First-principles data

r2SCAN predicts that YAu2 [I4/mmm, tetragonal] has a cell volume of 125.2 Å³ and a number of atoms in the cell of 6. r2SCAN gives Au8InGe2 [C2/m, monoclinic] a cell volume of 403.3 Å³, a number of formula units Z of 2 and a volume per atom of 18.33 Å³. MACE-MPA-0 (machine-learned potential) predicts that NbWV2O8 [P2/m] (remark: doubtful: it relaxed to a cell whose proportions differ from the given one's by over 8%) has a cell volume of 139.3 Å³ and a number of atoms in the cell of 12. PET-OMat-S (machine-learned potential) gives MoWN2 [Pmm2, orthorhombic] a cell volume of 41.06 Å³ and a number of formula units Z of 1. SevenNet-l3i5 (machine-learned potential) predicts that Cu2CdO4 [Fd-3m] has a cell volume (56 atoms) of 661.0 Å³. PBE predicts that TiSiC2 [R3m, rhombohedral] has a cell volume (hexagonal axes, 12 atoms) of 142.1 Å³. PBEsol gives Nb3Ag [P2/m, monoclinic] a cell volume of 68.87 Å³ and a number of formula units Z of 1. r2SCAN gives WAlSi [P3212, trigonal] a cell volume of 127.4 Å³ and a number of formula units Z of 3. GFN1-xTB (tight binding) gives CoNi2Si6 [I4/mmm, tetragonal] a cell volume of 261.6 Å³ and a number of formula units Z of 2. r2SCAN gives Si5GeN8 [I-4, tetragonal] a cell volume of 275.0 Å³, a number of formula units Z of 2 and a volume per atom of 9.823 Å³. PBEsol predicts that NbPt [Pm-3m] has a cell volume of 33.09 Å³ and a number of atoms in the cell of 2. rev-vdW-DF2 predicts that ZrSeTe [P21/m] has a cell volume of 167.6 Å³ and a number of atoms in the cell of 6. r2SCAN gives Co4Se7S [R3, rhombohedral] a cell volume (hexagonal axes) of 572.8 Å³ and a number of formula units Z of 3. PET-MAD-S 1.6 (machine-learned potential) predicts that La3O4At [P4/mmm, tetragonal] has a cell volume (Z = 1) of 170.3 Å³. r2SCAN gives SnCd2STe2 [C2/m, monoclinic] a cell volume of 647.6 Å³ and a number of formula units Z of 4. r2SCAN+rVV10 predicts that TlTa7Mo2N10 [Pmn21, orthorhombic] has a cell volume (Z = 2) of 460.4 Å³. BEEF-vdW predicts that Ba2IrHgN [P4/mmm, tetragonal] has a cell volume of 134.5 Å³ and a number of formula units Z of 1. PBEsol gives AlB2-type TaB2 [P6/mmm, hexagonal] a cell volume of 27.08 Å³, a number of formula units Z of 1 and a volume per atom of 9.028 Å³. HSEsol predicts that MgPd2Ag3 [P6/mmm, hexagonal] has a cell volume of 109.3 Å³ and a number of atoms in the cell of 6. r2SCAN predicts that MgPt2Ga2 [Pmmn, orthorhombic] has a cell volume (Z = 2) of 167.3 Å³. PBE predicts that ErCo4Ge2 [P42/mnm, tetragonal] has a cell volume (Z = 2) of 192.9 Å³ and a volume per atom of 13.78 Å³. LDA gives B8 AlAs a cell volume (Z = 2) of 70.49 Å³. r2SCAN gives NbWPtCu [Pmm2] a cell volume (4 atoms) of 60.18 Å³. PBEsol gives MgHg3STe3 [Pmm2, orthorhombic] a cell volume (8 atoms) of 250.9 Å³. r2SCAN gives EuGa14SiAs16 [I-42m, tetragonal] a cell volume (Z = 2) of 1507 Å³ and a volume per atom of 23.55 Å³. r2SCANh gives LiCa3GdPd11O16 [Cm, monoclinic] a cell volume (64 atoms) of 755.2 Å³. PBE predicts that Nd3CoB5P2 [Cmcm, orthorhombic] has a cell volume (Z = 4) of 616.4 Å³ and a volume per atom of 14.01 Å³. PBEsol predicts that ZnCd3Te4 [Pm-3m, cubic] has a cell volume of 208.2 Å³ and a number of formula units Z of 1. r2SCAN predicts that Ta5Ga2Si [I4/mcm, tetragonal] has a cell volume of 522.9 Å³, a number of formula units Z of 4 and a volume per atom of 16.34 Å³. PBE+D3(BJ) predicts that MoSSe [P63mc] has a cell volume (Z = 2) of 110.5 Å³. r2SCAN gives Na3PO4 [Pmn21] a cell volume (16 atoms) of 215.5 Å³. PET-MAD-S 1.6 (machine-learned potential) predicts that MgZnS2 [P3m1] has a cell volume of 84.60 Å³, a number of formula units Z of 1 and a volume per atom of 21.15 Å³.